Simulation summary

With r2SCAN, we obtain for Rh5Zn2InB2 (P4/mbm) an electric field gradient V_zz at Zn of -0.89 ×10²¹ V/m², an EFG asymmetry parameter η at the Zn site of 0.02, a modulus of the zinc nuclear quadrupole coupling e²Qq/h of 2.62 MHz, a Zn NQR frequency ν_NQR (highest line) of 0.787 MHz, an electric field gradient V_zz at In of 1.62 ×10²¹ V/m² and an EFG asymmetry parameter η at the In site of 0.00.
Calculations on rhombohedral La2Ga2Se (R-3m) with r2SCAN+rVV10 yield an electric field gradient V_zz at La of 2.41 ×10²¹ V/m², an EFG asymmetry parameter η at the La site of 0.00, a modulus of the lanthanum nuclear quadrupole coupling e²Qq/h of 12.0 MHz, a La NQR frequency ν_NQR (highest line) of 2.57 MHz, an electric field gradient V_zz at Ga of -1.27 ×10²¹ V/m² and an EFG asymmetry parameter η at the Ga site of 0.00.
Calculations on SrMg4Zn (Pmma) with r2SCAN yield an electric field gradient V_zz at Sr of 3.20 ×10²¹ V/m², an EFG asymmetry parameter η at the Sr site of 0.24, a modulus of the strontium nuclear quadrupole coupling e²Qq/h of 23.6 MHz, a Sr NQR frequency ν_NQR (highest line) of 3.92 MHz, an electric field gradient V_zz at Zn of -1.69 ×10²¹ V/m² and an EFG asymmetry parameter η at the Zn site of 0.79.
With r2SCAN, we obtain for monoclinic Sc3Pd2Zn4 (C2/m) an electric field gradient V_zz at Pd of 4.84 ×10²¹ V/m², an EFG asymmetry parameter η at the Pd site of 0.30, a modulus of the palladium nuclear quadrupole coupling e²Qq/h of 77.3 MHz and a Pd NQR frequency ν_NQR (highest line) of 22.8 MHz.
With r2SCAN, we obtain for LaPd12 (I4/mmm) an electric field gradient V_zz at La of 0.54 ×10²¹ V/m², an EFG asymmetry parameter η at the La site of 0.00, a modulus of the lanthanum nuclear quadrupole coupling e²Qq/h of 2.68 MHz and a La NQR frequency ν_NQR (highest line) of 0.575 MHz.
Calculations on monoclinic Sc3ZrRu (C2/m) with r2SCAN yield an electric field gradient V_zz at Zr of 8.44 ×10²¹ V/m², an EFG asymmetry parameter η at the Zr site of 0.55, a modulus of the zirconium nuclear quadrupole coupling e²Qq/h of 35.9 MHz, a Zr NQR frequency ν_NQR (highest line) of 10.2 MHz, an electric field gradient V_zz at Ru of 5.36 ×10²¹ V/m² and an EFG asymmetry parameter η at the Ru site of 0.46.
With r2SCAN, we obtain for ScPd2Si (Pnma) an electric field gradient V_zz at Sc of 1.70 ×10²¹ V/m², an EFG asymmetry parameter η at the Sc site of 0.91, a modulus of the scandium nuclear quadrupole coupling e²Qq/h of 9.04 MHz, a Sc NQR frequency ν_NQR (highest line) of 1.77 MHz, an electric field gradient V_zz at Pd of -4.35 ×10²¹ V/m² and an EFG asymmetry parameter η at the Pd site of 0.83.
Calculations on Rh5Ga2Sb (Pbam) with r2SCAN yield an electric field gradient V_zz at Ga of 6.43 ×10²¹ V/m², an EFG asymmetry parameter η at the Ga site of 0.14, a modulus of the gallium nuclear quadrupole coupling e²Qq/h of 26.6 MHz, a Ga NQR frequency ν_NQR (highest line) of 13.3 MHz, an electric field gradient V_zz at Sb of 11.1 ×10²¹ V/m² and an EFG asymmetry parameter η at the Sb site of 0.01.